compound & symmetry & measured & method & energy above hull [meV/atom] & density [g/cm³] \\
\hline
Ti2MgO4 & P1, triclinic & Ti2MgO4 (spinel, Fd-3m): density = 4.05 g/cm³ (pycnometry) & r2SCAN+U & 32 & 3.92 \\